Cd2NaSbTe (P3m1), temperature: 600 | self-consistent phonons (a learned potential corrected by r2SCAN, on DFT's structure as the potential relaxed it when warm) | lowest static phonon frequency in the supercell at 600 K (SCPH, r2SCAN-corrected potential) 12 cm^-1 | static frequency of the softest cell-doubling mode at 600 K (SCPH, r2SCAN-corrected potential) 21 cm^-1 | lowest static optical phonon frequency at Γ (SCPH, r²SCAN-corrected potential, 600 K) 35 cm^-1 | static frequency of the lowest zone-center optical phonon, if polar, at 600 K (SCPH, r2SCAN-corrected potential) 35 cm^-1 | degree of anharmonicity at 600 K (SCPH, machine-learned potential corrected to r2SCAN) 0.46 | F_vib(600 K, SCPH, r2SCAN-corrected MLIP) -252.6 meV per atom